Simulation summary

compound	symmetry	theory	remark	ΔH$_{f}$ [eV/atom]
SnGeO	P$\bar{1}$, no. 2	r2SCAN+rVV10	-	-0.88
RuPdSi2	Fm-3m	DFT (r2SCAN)	-	-0.22
CaRhIrSn$_{2}$	P4/nmm, no. 129	DFT (r2SCAN)	-	-0.59
Nb$_{2}$Ni$_{3}$P$_{4}$	P2$_{1}$/m, no. 11	r2SCAN+rVV10	-	-0.76
KSbTeO$_{6}$	P312, no. 149	DFT (r2SCAN)	-	-1.50
Ta$_{3}$MoS$_{8}$	Cm, no. 8	r2SCAN+rVV10	-	-1.15
MoPd$_{3}$	P6$_{3}$/mmc, no. 194	hybrid DFT (HSE06)	doubtful: it includes the strain energy of another functional's geometry	-0.02
Ba$_{2}$SrSnO	P4/mmm, no. 123	LAK	-	-1.56
AsCl5	P21/c	optPBE-vdW	doubtful: it includes the strain energy of another functional's geometry	-0.60
ZnBeSe2	I-42d	DFT (LDA)	-	-0.74
Zr$_{2}$PSeS	P2/m, no. 10	HSE06+D3(BJ)	-	-1.66
BiFe$_{2}$InO$_{6}$	R3, no. 146	r2SCAN+U	-	-1.63